DFT results

ZnMgSe2 (R3m, #160) was studied in SevenNet-l3i5 (machine-learned potential), where its unit-cell volume (hexagonal axes) equals 304.4 Å³ and its number of atoms in the cell equals 12.